r2SCAN predicts that BaSr2MgSi2O8 [P-3m1] has an electron density of states mass of 0.43 m_e, an effective density of conduction states at 300 K of 7e+18 per cm³, a distance to the next conduction band of 0.45 eV, a hole mass of 3.8 m_e, a hole density of states mass of 6.5 m_e and an effective density of valence states at 300 K of 4.2e+20 per cm³.

r²SCAN+rVV10 gives trigonal CsHgBr3 [#152] an electron density of states mass of 0.50 m_e, an effective density of conduction states at 300 K of 9e+18 per cm³, a distance to the next conduction band of 1.37 eV, a hole mass of 1.3 m_e, a hole density of states mass of 2.3 m_e and an effective density of valence states at 300 K of 9e+19 per cm³.

r2SCAN predicts that orthorhombic RbTaB2O6 [#31] has an electron density of states mass of 1.1 m_e, an effective density of conduction states at 300 K of 2.9e+19 per cm³, a distance to the next conduction band of 0.27 eV, a hole mass of 2.5 m_e, a hole density of states mass of 6.8 m_e and an effective density of valence states at 300 K of 4.5e+20 per cm³.

r²SCAN+rVV10 gives cubic Cs2PbCl6 [#225] an electron density of states mass of 0.48 m_e, an effective density of conduction states at 300 K of 8.2e+18 per cm³, a hole mass of 2.5 m_e, a hole density of states mass of 8.7 m_e, an effective density of valence states at 300 K of 6.5e+20 per cm³ and a distance to the next valence band of 0.00 eV.

r2SCAN predicts that orthorhombic PuAmO3 [#62] has an electron density of states mass of 6.7 m_e, an effective density of conduction states at 300 K of 4.3e+20 per cm³, a distance to the next conduction band of its spin of 0.00 eV, a distance to the conduction bottom of the other spin of 1.61 eV, a hole mass of 15 m_e and a hole density of states mass of 11 m_e.

r²SCAN+U gives monoclinic Bi2NiTiO6 [#14] an electron density of states mass of 1.0 m_e, an effective density of conduction states at 300 K of 2.6e+19 per cm³, a distance to the next conduction band of its spin of 0.06 eV, a hole mass of 2.0 m_e, a hole density of states mass of 3.3 m_e and an effective density of valence states at 300 K of 1.5e+20 per cm³.

r²SCAN+rVV10 predicts that SrNpBr6 [R-3] has an electron density of states mass of 6.3 m_e, an effective density of conduction states at 300 K of 3.9e+20 per cm³, a distance to the next conduction band of its spin of 0.00 eV, a distance to the conduction bottom of the other spin of 0.65 eV, a hole mass of 5.0 m_e and a hole density of states mass of 4.8 m_e.

r2SCAN gives cubic Ba3Zn5Sc2O11 [#216] an electron density of states mass of 0.46 m_e, an effective density of conduction states at 300 K of 7.7e+18 per cm³, a distance to the next conduction band of 1.36 eV, a hole mass of 2.9 m_e, a hole density of states mass of 8.3 m_e and an effective density of valence states at 300 K of 5.9e+20 per cm³.

r2SCAN predicts that monoclinic LiNb3O8 [#15] has an electron density of states mass of 2.7 m_e, an effective density of conduction states at 300 K of 1.1e+20 per cm³, a distance to the next conduction band of 0.13 eV, a hole mass of 2.9 m_e, a hole density of states mass of 4.0 m_e and an effective density of valence states at 300 K of 2e+20 per cm³.

r²SCAN+rVV10 predicts that monoclinic K2SrNpCl8 [#10] has an electron density of states mass of 11 m_e, an effective density of conduction states at 300 K of 8.6e+20 per cm³, a distance to the next conduction band of its spin of 0.00 eV, a distance to the conduction bottom of the other spin of 0.97 eV, a hole mass of 1.7 m_e and a hole density of states mass of 1.7 m_e.

r²SCAN+rVV10 predicts that monoclinic C6H10ClNO [#15] has an electron density of states mass of 3.4 m_e, an effective density of conduction states at 300 K of 1.6e+20 per cm³, a distance to the next conduction band of 0.02 eV, a hole mass of 4.6 m_e, a hole density of states mass of 7.9 m_e and an effective density of valence states at 300 K of 5.5e+20 per cm³.

r²SCAN+rVV10 gives rhombohedral Na3Nd3ZrSe8 [#166] an electron density of states mass of 0.69 m_e, an effective density of conduction states at 300 K of 1.4e+19 per cm³, a distance to the next conduction band of 0.15 eV, a hole mass of 0.94 m_e, a hole density of states mass of 2.2 m_e and an effective density of valence states at 300 K of 8.3e+19 per cm³.